Simulation summary

Within Ziman's formula (on r2SCAN's electron-phonon coupling, with PBEsol's spin-orbit correction), LuHf2Be2Ge2 in Immm, no. 71 (spin-orbit: if heavy) is found to have a (1/ρ)(dρ/dT) of the phonon-limited resistivity at 300 K in r2SCAN with any SOC correction of 0.402 % per K. Within Ziman's formula (on r2SCAN's electron-phonon coupling, with PBEsol's spin-orbit correction), V6Mo5Ir in Immm, no. 71 is found to have a (1/ρ)(dρ/dT) of the phonon-limited resistivity at 300 K in r2SCAN with any SOC correction of 0.396 % per K. Within Ziman's formula (on r2SCAN's electron-phonon coupling, with PBEsol's spin-orbit correction), ScHfN2 in R-3m, no. 166 (spin-orbit: if heavy) is found to have a (1/ρ)(dρ/dT) of the phonon-limited resistivity at 300 K in r2SCAN with any SOC correction of 0.476 % per K. Hf2GaC in P6_3/mmc, no. 194 (spin-orbit: if heavy) was studied in Ziman's formula (on r2SCAN's electron-phonon coupling, with PBEsol's spin-orbit correction), where its (1/ρ)(dρ/dT) of the phonon-limited resistivity at 300 K in r2SCAN with any SOC correction equals 0.372 % per K.